DFT results

When Fe2 Mn1 Na2 O12 P3 [C2/c] is calculated with r²SCAN+U, the energy above the convex hull is 0.0 meV atom⁻¹ and the ρ_calc is 3.72 g/cm3. We ran DFT-r2SCAN on Co2 Ga5 Sc4 [P2/m] and found that its volume per atom is 17 Å^3/atom. We ran DFT-PBEsol on Cu3VS2Te2 [Cmm2] and found that its electron band mass is 1.27 m0. When In1 Rh2 Sc3 [P4/mmm] is calculated with DFT-r2SCAN, the CIELAB lightness L* is 73, the colour parameter a* is 0.00, the b* value is 7 and the chroma in the CIE L*a*b* colour space is 7. We ran OFR2 on In2 Ni1 Pd1 [Fm-3m] and found that its volume per atom is 16 Å^3/atom. When In1 Ir2 Sn1 Sr1 [P4/nmm] is calculated with DFT-r2SCAN, the C11 is 158 GPa, the C12 is 70.1 GPa, the C13 is 97.7 GPa, the C33 is 169 GPa, the C44 is 34.5 GPa and the C66 is 43.5 GPa. We ran DFT-r2SCAN on Y5ScIr6 [Cmmm] and found that its reflectivity (450 nm) is 31 %, its reflectivity (550 nm) is 53 %, its reflectivity (633 nm) is 67 % and its reflectivity (650 nm) is 67 %. We ran r²SCAN+U on Na3Mg2CoO6 [C2/m] and found that its calculated smallest direct gap is 1.10 eV. We ran DFT-HSE06 on ZrCuSiAs-type CeCuOSe (using the CeCuOTe cell parameters) and found that its maximum local spin moment is 0.936 Bohr magnetons. We ran DFT-r2SCAN on MgAgIn [I4mm] and found that its volume per atom is 20 Å^3/atom. When N1 P3 S3 Sc8 [R-3m] is calculated with DFT-r2SCAN, the N_3d(EF) of Sc in states/(eV·Sc atom) is 0.83, the N_3p(EF) of P in states/(eV·P atom) is 0.086, the N_2p(EF) of N in states/(eV·N atom) is 0.025 and the N_3p(EF) of S in states/(eV·S atom) is 0.067. When Al3 As1 P2 [Imm2] (at p = 2 GPa) is calculated with DFT-r2SCAN, the lowest ω_opt(Γ) (< 0 if imaginary) is 117.1 cm^-1, the Tr(κL)/3 at room temperature is 54.28 W m-1 K-1 and the Tr(κL)/3 at room temperature with zero isotopic mass variance is 54.28 W m-1 K-1. We ran DFT-r2SCAN on Y3BSe2 [Fddd] and found that its main component Vzz of the EFG tensor at B is 0.04 ×10²¹ V/m². When post-perovskite Fe₂O₃ ((010) biaxial strain, ε = +2.4%) is calculated with PET-OMat-S (machine-learned potential), the E(ε) − E(0) is 12.10 meV atom⁻¹ and the average in-plane stress (σxx + σyy)/2 (tensile > 0) is 7.943 GPa. When Cl3 I3 La2 [P-6] is calculated with r²SCAN+SOC, the energy separation of the spin-split valence bands is 0.00 meV and the spin-splitting energy ΔE (CB) is 0.00 meV. We ran PET-OMAD-S (machine-learned potential) on KLiTlP [R3m] and found that its bulk modulus B is 23 GPa. We ran DFT-r2SCAN on Ba1 Bi2 Ga2 O7 [C2] and found that its C44 is 20.1 GPa, its C55 is 20.0 GPa, its C66 is 27.9 GPa, its C15 is 8.9 GPa, its C25 is 1.1 GPa and its C35 is 5.0 GPa. When NaLiTe [P42/mmc] is calculated with DFT-PBEsol, the directionally averaged hole effective mass (harmonic mean) is 0.558 m0, the shear modulus (VRH average) is 11.18 GPa, the VRH Young's modulus is 28.95 GPa, the stiffness matrix element C11 is 41.51 GPa and the stiffness matrix element C12 is 13.55 GPa. We ran SevenNet-l3i5 (machine-learned potential) on C3 Ge4 Si2 Sn3 [Cm] and found that its volume per atom is 19 Å^3/atom. When electron transport in Al1 Na3 P2 [Ibam] is calculated with r²SCAN+SOC, the thermopower at room temperature for a doping level of 1e+18 cm⁻³ is -471 μV/K, the thermopower at room temperature for a doping level of 1e+19 cm⁻³ is -277 μV/K, the thermopower at room temperature for a doping level of 1e+20 cm⁻³ is -117 μV/K and the thermopower at room temperature for a doping level of 1e+21 cm⁻³ is -38 μV/K. We ran DFT-r2SCAN on Gd2 O2 Os1 P2 Ru1 [P-4m2] and found that its main component Vzz of the EFG tensor at Gd is 9.55 ×10²¹ V/m², its ηQ(Gd) is 0.05, its magnitude of CQ(Gd) is 293 MHz, its highest Gd NQR frequency is 147 MHz, its main component Vzz of the EFG tensor at Ru is 7.15 ×10²¹ V/m² and its ηQ(Ru) is 0.00. We ran DFT-r2SCAN on B2 F1 O4 Sb1 [P3₂] (T = 600 K) and found that its upper cut-off frequency enclosing 50% of the integrated spectral thermal conductivity κ(ω) for 100 nm grains is 63 cm^-1 and its upper cut-off frequency enclosing 90% of the integrated spectral thermal conductivity κ(ω) for 100 nm grains is 595 cm^-1. When As1 Au1 Ge1 [C2] is calculated with DFT-r2SCAN, the hole Fröhlich mass is 0.29 m0 and the Frohlich mass (electron) is 0.16 m0. We ran r²SCAN+rVV10 on Br6 Ca1 K1 Sc1 [P-31c] and found that its main component Vzz of the EFG tensor at K is -0.136 ×10²¹ V/m², its ηQ(K) is 0.00, its magnitude of CQ(K) is 0.198 MHz, its highest K NQR frequency is 0.099 MHz, its main component Vzz of the EFG tensor at Ca is 0.50 ×10²¹ V/m² and its ηQ(Ca) is 0.00. When Ge at the P position in Na1 P1 [P2₁2₁2₁] (at (0.15, 0.18, 0.12), Wyckoff 4a) is calculated with r²SCAN with HSE06 band edges, the emission linewidth at room temperature for electron capture by the 0 charge state is 0.26 eV. When Nb1 Pt4 V1 [Pmmm] is calculated with DFT-r2SCAN, the ρλ product along the least favorable axis is 33.2 ×10⁻¹⁶ Ω m². When Ba2 Ge1 Sn1 [Amm2] is calculated with DFT-r2SCAN, the ΔHf is -0.8 eV atom⁻¹. We ran DFT-r2SCAN on Ba1 Pb1 Se6 Ta2 [P4/mmm] and found that its ρ_calc is 7.504 g/cm3, its avg. NN distance rNN is 2.742 Å, its a-axis length is 5.080 Å, its c-axis length is 10.12 Å and its average nearest-neighbor distance at the 2-coordinate Se site is 2.537 Å. We ran DFT-r2SCAN on Cl1 H4 K5 [R-3m] and found that its mean Bader effective charge QB of K is 0.80 e, its mean Bader effective charge QB of H is -0.79 e and its mean Bader effective charge QB of Cl is -0.85 e. When Ar [P6₃/mmc] (at p = 3 GPa) is calculated with PET-MAD-S 1.6+D3(BJ) (machine-learned potential), the volume per atom is 27 Å^3/atom. When Ag4 Al1 La1 [Cmmm] is calculated with DFT-r2SCAN, the ε″ (interband, 3 eV) is 6.0 and the ε″ (interband, 5 eV) is 6.5. When Al3 Ba2 Ga1 [Pmm2] is calculated with DFT-r2SCAN, the site-resolved magnetic moment (Ga) is -0.07 Bohr magnetons.